Calculated properties

## ZnGeN2 (space group R3m)
PBE+D3(BJ) results
cell volume V (hexagonal axes, 12 atoms): 142.1 Å³
volume per atom: 11.84 Å³

## BiMg30FeO32 (space group P4/mmm)
r²SCAN+U results
cell volume V: 617.6 Å³
number of formula units Z: 1

## UCuP2 (space group P4/nmm)
DFT-r2SCAN results
cell volume V: 136.8 Å³
number of atoms in the cell: 8
volume per atom: 17.10 Å³

## Na3TaSb2O9 (space group P-3m1)
DFT (LDA) results
cell volume V: 178.3 Å³
number of formula units Z: 1
volume per atom: 11.89 Å³

## beta-Mg2Si
DFT-PBEsol results
cell volume V (Z = 4): 252.7 Å³

## AgHg2InTe4 (space group I-42m)
DFT-r2SCAN results
cell volume V (16 atoms): 556.6 Å³
volume per atom: 34.79 Å³

## SiV2MoO10 (space group P-4)
PET-MAD-S 1.6+D3(BJ) (machine-learned potential) results
cell volume V (14 atoms): 170.1 Å³

## La5Ge3C (space group P63/mcm)
DFT-r2SCAN results
cell volume V: 493.0 Å³
number of formula units Z: 2
volume per atom: 27.39 Å³

## WBeB (space group P63/mmc)
DFT-r2SCAN results
cell volume V (Z = 2): 55.38 Å³

## K2PdI4 (space group I4/mmm)
r²SCAN+rVV10 results
cell volume V (14 atoms): 567.3 Å³

## InAl5N5P (space group P3m1)
PET-OMAD-S (machine-learned potential) results
cell volume V: 150.3 Å³
number of formula units Z: 1

## Pt2AgB (space group R3m)
DFT-PBEsol results
cell volume V (hexagonal axes): 167.6 Å³
number of atoms in the cell: 12